amorphous Ta50Y50 was studied in r2SCAN meta-GGA (remark: a learned potential made the glass), where its electrical resistivity at room temperature from the Kubo-Greenwood formula equals 193 uOhm cm.
Within r2SCAN meta-GGA, non-crystalline Mo-N-Zn (24 at.% N and 19 at.% Zn, balance Mo) (remark: a learned potential made the glass) is found to have an electrical resistivity at room temperature from the Kubo-Greenwood formula of 194 uOhm cm.
a-Ni-Ta-B-P (31 at.% Ta, 18 at.% B and 7 at.% P, balance Ni) was studied in r2SCAN meta-GGA (remark: a learned potential made the glass), where its electrical resistivity at room temperature from the Kubo-Greenwood formula equals 191 uOhm cm.